compound, symmetry, method, density of electronic states at ε_F [per eV per atom]
hexagonal BaPd2Al, P63/mmc, r2SCAN, 0.46
Sc2CoSi2, Pbam, r2SCAN, 0.50
orthorhombic Nb12PtZn3, Pmmm, r2SCAN, 0.98
orthorhombic Pd14GaTe, Amm2, r2SCAN, 1.02
tetragonal La2Cu4AgGe3, P-4m2, r2SCAN, 0.32
NaPd6InO8, Pm-3, r2SCAN, 0.15
orthorhombic Sm3Ru2Ge2, Pbcm, r2SCAN, 0.34
hexagonal CaNi4C, P6/mmm, r2SCAN, 0.60
tetragonal NiRh3, I4/mmm, r2SCAN, 1.05
tetragonal Fr2CrBr4, I4/mmm, r²SCAN+U+rVV10, 0.10
trigonal Ba3N2, P-3m1, r²SCAN+rVV10, 0.53
orthorhombic Ca2LaPt, Pnma, r2SCAN, 0.89